Simulation summary

At the r2SCAN level, the (0001) surface of Fe5Co4Ge (R-3m) shows a work function of 4.73 eV.

At the r2SCAN level, the (110) facet of Sc₂HfSe₄ (Cmmm) shows a work function of 2.20 eV.

At the r2SCAN level, the (100) facet of MgAg₂Zn (Fm-3m) (terminated by a half-occupied layer of Ag over MgZn) shows a work function of 4.11 eV.

At the r2SCAN level, the (100) surface of Zr2Pd2Au (Cmcm) (ending in Pd over Zr) shows a work function of 4.71 eV.

According to r²SCAN+rVV10, the (001) facet of SrLaO (C2/m) (terminated by LaO over Sr, Sr, LaO and LaO) has a work function of 2.34 eV.

According to r2SCAN, the (0001) facet of Zr₄SiC₃ (P6₃/mmc) (terminated by Si over Zr) has a work function of 5.03 eV.

At the PBEsol level, the (100) facet of LiNiRhSb (P4/nmm) (without spin polarization) shows a work function of 4.20 eV.

According to r2SCAN, the (110) facet of Ba₅Ti₄MoO₁₅ (Cmmm) (terminated by O (out of BaO) over O (out of MoO₂), Ba (out of BaO), TiO (out of TiO₂) and BaO) has a work function of 3.76 eV.